DFT results

indium(I) chloride (Cmcm)
functional: r2SCAN with spin–orbit coupling
undoped conductivity over relaxation time (a, 600 K): 0.00011 ×10¹⁸ per Ω m s
undoped conductivity over relaxation time (a, 900 K): 0.0081 ×10¹⁸ per Ω m s
undoped conductivity over relaxation time (b, 600 K): 5e-05 ×10¹⁸ per Ω m s
undoped conductivity over relaxation time (b, 900 K): 0.0037 ×10¹⁸ per Ω m s
undoped conductivity over relaxation time (c, 600 K): 0.00014 ×10¹⁸ per Ω m s
undoped conductivity over relaxation time (c, 900 K): 0.011 ×10¹⁸ per Ω m s

Ag1 In1 O4 Pd1 (Imma)
functional: r2SCAN shifted to the HSE06 gap
calculated onset above band gap: 0.66 eV
onset of direct absorption at 10 per μm: 2.17 eV
direct absorption at 589 nm: 7.2 per μm
efficiency of an ideal solar cell 0.5 μm thick by direct absorption: 14.5 %

Cu2MgSiSeS3 (Cm), interstitial H, in the growth that favours it most
functional: r2SCAN with HSE06 band edges
formation energy with Fermi level at valence band top (charge +1): 0.89 eV
formation energy with Fermi level at valence band top (charge 0): 1.90 eV
formation energy with Fermi level at valence band top (charge -1): 3.27 eV

Bi1 Pu1 Rb2 Te4 (P2/m)
functional: r2SCAN+rVV10
sizes of spin moments (with spin-orbit coupling, Pu): 4.78 μB

glassy Zr₁₈.₁₈Al₁₈.₁₈O₆₃.₆₄, Mg on the Al site (MgAl), mean over sites
functional: HSE06
remark: this method missed its lab check; a learned potential made the glass
vertical level above valence band (charge 0 to -1): 2.73 eV
vertical level below conduction band (charge 0 to -1): 2.59 eV

Rb2KYbF6 (P21/c)
functional: r2SCAN shifted to the HSE06 gap
refractive index at long wavelengths: 1.36
electronic permittivity: 1.85
refractive index at 589 nm: 1.36
birefringence at long wavelengths: 0.002
birefringence at 589 nm: 0.002
Abbe number: 170

C₁₁H₁₂Cl₂ (P1̄)
functional: r2SCAN+rVV10
electrons per atom (filled shells, C 2p): 3.1
electrons per atom (filled shells, H 1s): 0.7
band centre from the valence band top (filled shells, H 1s): -4.78 eV
electrons per atom (filled shells, Cl 3p): 5.1
band centre from the valence band top (filled shells, Cl 3p): -2.77 eV

thallium carbonate (C2/m), (2 0 1)-oriented surface, terminated by Tl over O
functional: r2SCAN+rVV10
outer atoms move out from slab middle (Tl): 0.01 Å

Ca2 Fe1 O6 Ta1 (P2₁/c)
functional: r2SCAN+U
largest spin moment within a sphere: 4.03 μB
best other order less best altermagnet: -12 meV per magnetic atom

Ca2 Ni1 Pd1 Zn1 (Imm2), +3% biaxial strain in the (001) plane, other dimensions held
functional: r2SCAN
lowest optical phonon at the zone centre (negative if imaginary): 97.65 cm⁻¹

Pd1 Sc1 Y1 Zn1 (F4̄3m)
functional: r2SCAN
states at the Fermi level: 0.56 per eV per atom

ilmenite TiSnO₃, antisite Ti on the Sn sublattice (TiSn)
functional: r2SCAN+rVV10 with HSE06 band edges
remark: further charges may be stable
transition level above valence band (+2/+1): 1.28 eV
transition level below conduction band (+2/+1): 0.61 eV

Pd2 Pt2 Rh1 (C2/m)
functional: r2SCAN
net magnetic moment: 0.53 μB/atom

Pd6 Pt1 Ta2 (C2/m)
functional: r2SCAN
absorption of a small sphere in water (400 to 700 nm): 10 μm²/μm³
absorption of a small sphere in water (700 to 1350 nm): 4.0 μm²/μm³

R3̄c Al₆Ge₅(101̄1) with a C2/c Nb₂O₅(100) overlayer
functional: r2SCAN+rVV10
shortest distance across: 1.78 Å

Pd₃Ni/amorphous HfSiO₄ gate stack
functional: r2SCAN with HSE06 band edges
remark: a learned potential made the glass; doubtful
hole barrier: 3.623 eV

orthorhombic antimony selenide (Pnma), C on the Sb site (CSb), site 4c at 0.36 0.25 0.96
functional: DD-RSH-CAM
transition level above valence band (+1/0): 0.97 eV
transition level below conduction band (+1/0): 0.41 eV
transition level above valence band (0/-1): 1.30 eV
transition level below conduction band (0/-1): 0.09 eV

La2MnSbO7 (Imma)
functional: r2SCAN+U
electron density of states mass: 0.64 m_e
effective density of conduction states at 300 K: 1.3e+19 per cm³
distance to the next conduction band of its spin: 1.59 eV
distance to the conduction bottom of the other spin: 2.08 eV
hole mass: 1.8 m_e
hole density of states mass: 2.2 m_e

R3̄m Bi₂Te₃(0001) with a F4̄3m GaP(111)B overlayer
functional: r2SCAN+rVV10
work of separation: 0.41 J/m²
shortest distance across: 2.66 Å

FeF₂·2H₂O (C2/m)
functional: r2SCAN+U+rVV10
field gradient Vzz (H): 3.55 ×10²¹ V/m²
field gradient's asymmetry (H): 0.14
quadrupole coupling size (H): 0.245 MHz
highest NQR line (H): 0.193 MHz
field gradient Vzz (F): -3.83 ×10²¹ V/m²
field gradient's asymmetry (F): 0.26

Cd1 Mo1 O6 Ra2 (Fm3̄m)
functional: r2SCAN
electron density of states mass: 3.8 m_e
effective density of conduction states at 300 K: 1.9e+20 per cm³
distance to the next conduction band: 0.49 eV
hole mass: 0.96 m_e
hole density of states mass: 8.6 m_e
effective density of valence states at 300 K: 6.3e+20 per cm³

Fe1 Ga1 La6 O2 (Fm3̄m)
functional: LDA+U
remark: not the ground state
volume: 23.5 Å³/atom

As5 Ba2 In5 (Pnma)
functional: r2SCAN+rVV10 shifted to the HSE06 gap
calculated onset above band gap: 0.45 eV
onset of direct absorption at 10 per μm: 1.81 eV
direct absorption at 589 nm: 18 per μm
efficiency of an ideal solar cell 0.5 μm thick by direct absorption: 14.6 %

Br2 Cu4 O12 Pb1 Se4 (C2/c)
functional: r2SCAN
mean electron effective mass: 3.10 m_e